With r2SCAN+rVV10, we obtain for C3H7N4Cl (C2/c) a 2p orbital population per C atom (occupied states) of 2.7, a normalized first moment of the occupied C 2p projected density of states about the VBM of -5.02 eV, a 1s orbital population per H atom (occupied states) of 0.6, a normalized first moment of the occupied H 1s projected density of states about the VBM of -6.62 eV, a 2p orbital population per N atom (occupied states) of 3.4 and a normalized first moment of the occupied N 2p projected density of states about the VBM of -5.23 eV. With r2SCAN+rVV10 with HSE06 band edges, we obtain for nitrogen substituting for tellurium (N(Te)) in silver gallium telluride (AgGaTe2) (I-42d) a (0/-) CTL above the VBM of 0.03 eV. With HSE06 + SOC, we obtain for Ag2ZnSnTeS3 (Cm) an undoped electrical conductivity over relaxation time along the best-conducting direction at 600 K of 0.0015 ×10¹⁸ per Ω m s, an undoped electrical conductivity over relaxation time along the best-conducting direction at 900 K of 0.047 ×10¹⁸ per Ω m s, a second-highest principal conductivity over scattering time at 600 K without doping of 0.0011 ×10¹⁸ per Ω m s, a second-highest principal conductivity over scattering time at 900 K without doping of 0.035 ×10¹⁸ per Ω m s, an undoped electrical conductivity normalised by relaxation time τ (third principal axis, 600 K) of 0.00096 ×10¹⁸ per Ω m s and an undoped electrical conductivity normalised by relaxation time τ (third principal axis, 900 K) of 0.029 ×10¹⁸ per Ω m s. With r2SCAN shifted to the HSE06 gap, we obtain for Ra2CuWO6 (I4/mmm) a threshold energy for direct absorption of 1 per micrometer of 3.50 eV, a theoretical onset–gap separation (E_onset − E_gap) of 0.11 eV, a threshold energy for direct absorption of 10 per micrometer of 3.54 eV, a direct absorption coefficient at 589 nm of 0.00 per μm and a limiting efficiency of a 0.5-micrometre-thick solar cell based on the direct absorption spectrum of 1.2 %. Calculations on Cs2NaNpF6 (Fm-3m) with r2SCAN+U yield a local magnetic moment on Np of 3.43 μ_B. With r2SCAN+rVV10, we obtain for BaZnBiAs (I4/mmm) a D_calc of 7.19 g/cc, a decomposition energy ΔEd (compound minus competing phases) of 41 meV per atom, a cohesive energy of 3.17 eV/atom and a total DOS at the Fermi energy of 0.12 per eV per atom. With PBEsol, we obtain for InAl4NSb4 (I-4) (at 1 GPa) an atomic volume of 24.2 A^3/atom. With PBEsol, we obtain for SrIrCuZn (R3m) a bulk elastic modulus of 72 GPa. Calculations on interstitial Se in Mo2Se3S (P3m1) with r2SCAN+rVV10 with HSE06 band edges yield a (+/0) CTL above the VBM of 0.28 eV and a (+/0) CTL below the CBM of 0.94 eV. With r2SCAN, we obtain for CaMnOSe (Pca2_1) an energy above the hull (EAH) of 7 meV per atom, a cohesive energy of 4.78 eV/atom and a D_calc of 4.01 g/cc. With r2SCAN+U, we obtain for YCrGeO5 (Pbam) a net magnetic moment μ of 0.00 μ_B/atom. With r2SCAN, we obtain for AlVO4 (Pnc2) a 3p orbital population per Al atom (occupied states) of 0.6, a normalized first moment of the occupied Al 3p projected density of states about the VBM of -4.22 eV, a 3d orbital population per V atom (occupied states) of 2.8, a normalized first moment of the occupied V 3d projected density of states about the VBM of -3.89 eV, a 2p orbital population per O atom (occupied states) of 4.9 and a normalized first moment of the occupied O 2p projected density of states about the VBM of -2.94 eV. Calculations on SrMn3(P2O7)2 (P2_1/c) with r2SCAN+U yield a √⟨u²⟩ per Cartesian component for Sr at 298 K of 0.094 Å, a √⟨u²⟩ per Cartesian component for Mn at 298 K of 0.084 Å, a √⟨u²⟩ per Cartesian component for P at 298 K of 0.072 Å and a √⟨u²⟩ per Cartesian component for O at 298 K of 0.095 Å. Calculations on CuInSiSe4 (I-4) with MS0 yield an atomic volume of 25.4 A^3/atom. Calculations on one iron and one germanium atom with their lattice sites swapped in Fe4Ge (I4/m) (charge: 0) with r2SCAN yield a defect formation energy E_form of a closely spaced antisite pair of 0.11 eV. With r2SCAN+rVV10, we obtain for Pm-3m TiRu(110) on Pm-3m TiTc(110) an interface separation energy of 6.17 J/m^2, a shortest nearest-neighbor distance across the interface of 2.61 Å and a work function difference (TiRu minus TiTc) of -0.0525 eV. Calculations on Ca4Sn3GeN8 (R-3m) with r2SCAN yield a 4p orbital population per Ge atom (occupied states) of 1.3, a normalized first moment of the occupied Ge 4p projected density of states about the VBM of -3.43 eV, a 2p orbital population per N atom (occupied states) of 4.5 and a normalized first moment of the occupied N 2p projected density of states about the VBM of -2.00 eV. With r2SCAN, we obtain for Ag3Co(CN)6 (P-31m) a mean onsite force constant of the silver atoms of 132 N/m, a mean onsite force constant of the cobalt atoms of 609 N/m, a mean onsite force constant of the carbon atoms of 758 N/m and a mean onsite force constant of the nitrogen atoms of 689 N/m. Calculations on LiAgAl2Sn2Se8 (Imm2) (uniaxial [001] strain of +1%) with PET-OMat-S (machine-learned potential) yield a strain energy of 0.216 meV per atom and a stress along the uniaxial loading direction (positive for tension) of 0.283 GPa. With r2SCAN, we obtain for the (001) face of MgCo2Si (P4/mmm) (half a layer of Mg termination above Co) a surface energy σ of 1.88 J/m^2. With HSE06 + SOC, we obtain for electron carriers in Ta2Rh2GaSb (I-42d) a thermopower at 300 K for a doping level of 1e+18 cm⁻³ of -439 uV/K, a thermopower at 300 K for a doping level of 1e+19 cm⁻³ of -253 uV/K, a thermopower at 300 K for a doping level of 1e+20 cm⁻³ of -104 uV/K and a thermopower at 300 K for a doping level of 1e+21 cm⁻³ of -24 uV/K. With r2SCAN + SOC, we obtain for electrons in monoclinic SiAs (C2/m) (remark: The undoped crystal's own electrons and holes change the coefficient by 10 μV/K or more up to 10¹⁸ per cm³ at 900 K, and the second set's often at heavier doping and lower temperature too. Those values hang on the gap, and on giving electrons and holes the same relaxation time. r2SCAN usually makes a gap too narrow. HSE06 gives these bands a gap of 1.52 eV) a maximum PF/τ at 300 K of 24 ×10¹⁰ W/(m K² s), a maximum PF/τ at 600 K of 67 ×10¹⁰ W/(m K² s) and a maximum PF/τ at 900 K of 110 ×10¹⁰ W/(m K² s). Calculations on Mn3Sb4(N2H4)2(OH)2S8 (P-1) with r2SCAN+rVV10 shifted to the HSE06 gap yield a theoretical onset–gap separation (E_onset − E_gap) of 0.41 eV, a threshold energy for direct absorption of 10 per micrometer of 3.24 eV, a direct absorption coefficient at 589 nm of 0.00 per μm and a limiting efficiency of a 0.5-micrometre-thick solar cell based on the direct absorption spectrum of 12.7 %. With r2SCAN+rVV10 with HSE06 band edges, we obtain for Pm-3n Nb3Au(100) on P21/c La2SiO5(100) (remark: this method failed a lab check: a barrier's change between two metals on one substrate) a ΦBn of 2.39 eV and a ΦBp of 3.86 eV. With r2SCAN + SOC, we obtain for electron carriers in Pb2(BO3)Br (P321) a thermopower at 600 K for a doping level of 1e+18 cm⁻³ of -695 uV/K, a thermopower at 600 K for a doping level of 1e+19 cm⁻³ of -497 uV/K, a thermopower at 600 K for a doping level of 1e+20 cm⁻³ of -301 uV/K and a thermopower at 600 K for a doping level of 1e+21 cm⁻³ of -124 uV/K. Calculations on Li6Ca3MgP2N8 (P1) with an estimate of Ce³⁺'s light (r2SCAN+U ΔSCF and a learned potential's force constants, scaled to measurement) yield a predicted energy of the 5d–4f luminescence of Ce³⁺ of 1.41 eV. With r2SCAN, we obtain for La4Ga2Si5 (P2/m) a rigidity modulus of 51.5 GPa, a Young's modulus (Y) of 126 GPa, a Poisson's ratio ν of 0.22, a D_calc of 5.37 g/cc, an inverse volume compressibility of 73.7 GPa and an AU of 0.34. Calculations on CuMgPtO4 (Imma) with HSE06 yield a theoretical band gap Eg of 2.10 eV. With r2SCAN, we obtain for the beryllium–selenium complex (Be(In)–Se(P)) in indium(III) phosphide (InP) a binding energy of the complex ((Be(In)-Se(P)) (q = 0) formed from Be(In) (q = -1) + Se(P) (q = +1), positive if bound) of 0.42 eV. Calculations on manganese substituting for aluminum (Mn(Al)) in β1-Cu3Al (Fm-3m) (on 1 of 8 sublattice sites) with PBEsol (remark: doubtful) yield an energy of substitution of 1.41 eV. With r2SCAN+U, we obtain for CoFeP4O12 (C2/c) an electron DOS effective mass of 21 m₀, a CB effective density of states at 300 K of 2.5e+21 per cm³, an energy difference from the first conduction band to the next with the same spin of 0.00 eV, a density of states effective mass of holes of 24 m₀, a valence-band effective DOS at 300 K of 2.9e+21 per cm³ and a valence-band separation Ev1 − Ev2 within the VBM spin channel of 0.00 eV. Calculations on ZnMnSe2 (P3m1) (for T = 300 K) with r2SCAN yield a median mean free path (MFP) of heat-conducting phonons of 92 nm, a median phonon group velocity (heat-carrying modes) of 2.0 km/s and a median heat-carrier lifetime of 46 ps.